When B1 Ga2 Rh2 Sr1 in P4/mmm, no. 123 is calculated with r2SCAN, the absolute value of the nuclear quadrupole coupling constant of boron is 1.84 MHz and the highest zero-field quadrupole resonance frequency of the B nuclei is 0.921 MHz.
When SrPtZnGa2 in I-4m2 is calculated with r2SCAN, the DOS at the Fermi level is 0.46 per eV per atom.
We ran r2SCAN on La5Mn2B6 in R-3m and found that its max. atomic-sphere spin moment m_s is 2.73 μ_B.
We ran HSE06 on a native O interstitial in Al1 In1 O3 in P6_3/mmc, no. 194 (remark: further charges may be stable) and found that its (2−/0) level relative to the valence band maximum is 2.63 eV and its (2−/0) level's depth below the conduction band minimum is 1.42 eV.
We ran PBEsol on ordered HgS0.6Te0.4 in I-4m2, no. 119 (remark: without LO-TO splitting) and found that its top zone-centre optical mode is 247 cm⁻¹.
When the (021) Fe6 Ge1 Tc1 surface in Cmmm, no. 65 is calculated with r2SCAN, the surface energy is 2.08 J m-2.
We ran r²SCAN+rVV10 on melt-quenched amorphous Al0.47Hf0.36La0.17Ox (remark: a learned potential made the glass; this method failed its lab check; its conductivities tend to be low) and found that its thermal conductivity (Allen-Feldman, 100 K) is 0.361 W/(m K), its thermal conductivity (Allen-Feldman, 150 K) is 0.519 W/(m K), its thermal conductivity (Allen-Feldman, 200 K) is 0.643 W/(m K), its thermal conductivity (Allen-Feldman, 250 K) is 0.735 W/(m K), its thermal conductivity (Allen-Feldman, 400 K) is 0.890 W/(m K) and its thermal conductivity (Allen-Feldman, 500 K) is 0.940 W/(m K).
We ran r²SCAN+U on Li1 O5 V2 in Cmc2_1, no. 36 and found that its bulk modulus (K) is 65.3 GPa.